First-principles data

hybrid DFT (HSE06) predicts that the (111) surface plane of double perovskite Ba2MgMoO6 (terminated by half a plane of Mg, with BaO3 beneath, from the bulk band edges) has a surface electron affinity of 1.39 eV.